DFT results

1. Tl2UO6 (P321, no. 150): r2SCAN meta-GGA electron self-trapping energy 0.03 eV, depth of the self-trapped electron's level 0.60 eV
2. β-tellurium(VI) oxide: r2SCAN meta-GGA (remark: no self-trapped carrier was found) electron self-trapping energy 0.00 eV